Task: estimate the PW91 result for rutile-type tungsten(IV) oxide.
Answer: unit cell volume (Z = 2) 67.67 Å³ and volume per atom 11.28 Å³